First-principles data

Within r2SCAN+rVV10, barium copper oxide (Ba₄CuO₅) (Cmcm) is found to have a total spin moment per formula unit of 0.00 μB. Within r2SCAN meta-GGA, intermetallic NbV₄Ga₃ (P4/mmm) is found to have a total spin moment per formula unit of 0.00 μB. Within DFT (PBEsol), Ti₂InN MAX phase is found to have a total spin moment per formula unit of 0.00 μB. Within HSE06 hybrid DFT, sodium indium oxide (NaInO₂) (R3̄m) is found to have a total spin moment per formula unit of 0.00 μB. Ca3 N1 Sb1 (Pm3̄m) was studied in r2SCAN meta-GGA, where its total spin moment per formula unit equals 0.00 μB. titanium iridium oxide (TiIr₂O₅) (Cc) was studied in HSEsol, where its total spin moment per formula unit equals 0.00 μB. YCl3 (R-3c) was studied in r2SCAN meta-GGA, where its total spin moment per formula unit equals 0.00 μB. CrCo5 (Cmmm) was studied in DFT (PBEsol) (remark: doubtful; another spin order may be lower), where its total spin moment per formula unit equals 3.72 μB. Within r2SCAN meta-GGA, intermetallic CoPt₂Ni (P4/mmm) is found to have a total spin moment per formula unit of 3.72 μB. Within DFT (PBE), gadolinium rhodium silicide (GdRh₃Si₂) (P6/mmm) is found to have a total spin moment per formula unit of 7.0 μB. cobalt aluminum gallium silicide (Co₆AlGaSi₄) (P6/mmm) was studied in HISS (remark: doubtful; another spin order may be lower), where its total spin moment per formula unit equals 2.66 μB. Within r2SCAN+rVV10, Sc2BiSe (P63/mmc) is found to have a total spin moment per formula unit of 0.00 μB. Within r2SCAN meta-GGA, Cr2 Se2 Te2 Ti1 (Cm) (remark: another spin order may be lower) is found to have a total spin moment per formula unit of 7.88 μB. Li5CuN2 (Pmmm) was studied in r2SCAN meta-GGA, where its total spin moment per formula unit equals 0.00 μB. Within r2SCAN meta-GGA, intermetallic RaHgPb (P6₃mc) is found to have a total spin moment per formula unit of 0.00 μB. Within r2SCAN meta-GGA, thallium titanium vanadium fluoride (TlTiV₂F₁₀) (Fdd2) is found to have a total spin moment per formula unit of 0.00 μB. Within r2SCAN meta-GGA, vanadium palladium carbide (V₃Pd₂C₂) (R3̄m) is found to have a total spin moment per formula unit of 0.00 μB. ScCr2B6 (P6/mmm) was studied in r2SCAN meta-GGA, where its total spin moment per formula unit equals 3.36 μB. Within r2SCAN meta-GGA, intermetallic Mg₄Ag₅In (P4/mmm) is found to have a total spin moment per formula unit of 0.00 μB. barium copper ruthenium fluoride (BaCuRuF₇) (Cc) was studied in r2SCAN meta-GGA, where its total spin moment per formula unit equals 2.0 μB. Within r2SCAN+rVV10, palladium vanadium oxide (Pd₃V₂O₁₀) (P4₂/mnm) (remark: the magnetic order is undecided) is found to have a total spin moment per formula unit of 0.00 μB. Within r2SCAN meta-GGA, BaFeSn (P-1) (remark: the magnetic order is undecided) is found to have a total spin moment per formula unit of 2.74 μB. Pt3 S8 Ta4 Te6 (P3̄) was studied in r2SCAN meta-GGA (remark: the magnetic order is undecided), where its total spin moment per formula unit equals 0.00 μB. Within DFT (PBEsol), VNiSi (F-43m) (remark: another spin order may be lower) is found to have a total spin moment per formula unit of 0.88 μB. Within r2SCAN meta-GGA, MoCoGa (F-43m) is found to have a total spin moment per formula unit of 0.00 μB. Within DFT (PBEsol), hafnium tantalum nitride (HfTaN) (P4/nmm) is found to have a total spin moment per formula unit of 0.00 μB. manganese platinum carbide (Mn₃PtC) (P4̄m2) was studied in PBEsol+SOC, where its total spin moment per formula unit equals 0.00 μB. silver rhenium chloride (AgReCl₆) (R3̄) was studied in r2SCAN meta-GGA, where its total spin moment per formula unit equals 2.0 μB. RhVTe2 (P21/m) was studied in r2SCAN+rVV10, where its total spin moment per formula unit equals 0.00 μB. Within r2SCANh, NaBO2 (I-42d) is found to have a total spin moment per formula unit of 0.00 μB. sodium chromium fluoride (Na₄CrF₇) (F4̄3m) was studied in r2SCAN meta-GGA (remark: another spin order may be lower), where its total spin moment per formula unit equals 3.0 μB. Within optB88-vdW, intermetallic Ni₉Cu₂Ag (C2/m) (remark: another spin order may be lower) is found to have a total spin moment per formula unit of 4.66 μB.